Computed values

C28H22Ag2Cl2O8 [P-1, no. 2] was studied in r2SCAN+rVV10, where its volume of the unit cell (Z = 1) equals 615.0 Å³.
HfNCl [R-3m] was studied in HSE06, where its cell volume V (hexagonal axes) equals 339.8 Å³ and its number of atoms in the cell equals 18.
Mn2Ta2CSi2 [I4/mmm, no. 139] was studied in HSE06 (remark: doubtful), where its cell volume V (Z = 2) equals 192.9 Å³.
Pt3Cu2Ga [P2/m] was studied in PBEsol, where its unit cell volume (Z = 1) equals 81.49 Å³ and its volume per atom equals 13.58 Å³.
YPtGa2Al4 [P4/mmm, no. 123] was studied in MACE-MPA-0 (machine-learned potential), where its unit cell volume equals 148.3 Å³ and its number of atoms in the cell equals 8.
BeH2 [I-42d, no. 122] was studied in PBE, where its unit-cell volume (Z = 4) equals 99.00 Å³ and its volume per atom equals 8.250 Å³.
Within N12, LiBa2CuP2 [P-6m2, no. 187] is found to have a volume of the conventional unit cell of 139.4 Å³, a number of formula units Z of 1 and a volume per atom of 23.23 Å³.
HfTaC2 [P4/nmm, no. 129] was studied in SevenNet-l3i5 (machine-learned potential), where its unit-cell volume equals 95.40 Å³ and its number of atoms in the cell equals 8.
Ca2SiB7 [Cmmm, no. 65] was studied in r2SCAN, where its unit-cell volume (120 atoms) equals 1482 Å³.
Within LDA, ZnGeN2 [P-6m2, no. 187] is found to have a conventional cell volume (Z = 1) of 49.25 Å³.
BaSr2 [I4/mmm, no. 139] was studied in r2SCAN, where its volume of the conventional unit cell equals 354.2 Å³, its number of atoms in the cell equals 6 and its volume per atom equals 59.04 Å³.
Within PET-OMAD-S (machine-learned potential), GaAl4P4Bi [R3m] is found to have a unit cell volume (hexagonal axes, Z = 3) of 666.8 Å³ and a volume per atom of 22.23 Å³.
Within r2SCAN, Mn3Co6Ge2Si [P-3m1] is found to have a unit cell volume (12 atoms) of 135.4 Å³.
Ga2AlN3 [Imm2, no. 44] was studied in r2SCANh, where its unit cell volume (Z = 2) equals 131.6 Å³.
GeO2 [I-4m2, no. 119] was studied in PET-MAD-S 1.6+D3(BJ) (machine-learned potential), where its conventional cell volume equals 401.4 Å³ and its number of formula units Z equals 8.
Within MACE-MPA-0 (machine-learned potential), Cd2SeTe [R3m] is found to have a unit cell volume (hexagonal axes) of 400.8 Å³ and a number of formula units Z of 3.